With r2SCAN+rVV10, we obtain for orthorhombic Zn₂NI (Pbca) a unit cell volume of 1245 Å³, a number of atoms in the cell of 64 and a volume per atom of 19.46 Å³.